crystal & symmetry & functional & result \\
\hline
CuBe2F6 & C2/m & DFT (r2SCAN) & volume of the conventional unit cell (Z = 4) 479.5 Å³ \\
Ga$_2$SiO & I$\bar{4}$2d, tetragonal & BEEF-vdW & volume of the conventional unit cell 281.0 Å³; number of atoms in the cell 16; volume per atom 17.56 Å³ \\
Li$_3$GaO$_3$ & R32, rhombohedral & MACE-MPA-0 (machine-learned potential) & volume of the conventional unit cell (hexagonal axes) 299.8 Å³; number of atoms in the cell 21 \\
WTiS$_3$Te & P3m1, trigonal & r²SCAN+D3(BJ) & volume of the conventional unit cell 122.9 Å³; number of formula units Z 1 \\
Nb$_3$Ru & Pm$\bar{3}$n, cubic & DFT (r2SCAN) & volume of the conventional unit cell (8 atoms) 135.9 Å³ \\
LiAgAl$_2$Se$_3$Te & P1, triclinic & vdW-DF-cx & volume of the conventional unit cell (Z = 1) 204.9 Å³ \\
FeSi-type ruthenium monosilicide & - & DFT-PBEsol & volume of the conventional unit cell (Z = 4) 103.2 Å³ \\
GaP & C2/m & DFT (r2SCAN) & volume of the conventional unit cell (8 atoms) 162.9 Å³ \\
ScPdCu4 & F-43m & HSEsol & volume of the conventional unit cell 319.2 Å³; number of atoms in the cell 24 \\
layered perovskite SRO214 & - & DFT-PBEsol & volume of the conventional unit cell (14 atoms) 186.1 Å³; volume per atom 13.29 Å³ \\
Cs$_4$Sb$_2$S$_5$ & C2, monoclinic & DFT (r2SCAN) & volume of the conventional unit cell 878.7 Å³; number of atoms in the cell 22 \\
CsCaSiTe$_3$ & P$\bar{3}$1m, trigonal & r²SCAN+rVV10 & volume of the conventional unit cell (12 atoms) 468.8 Å³ \\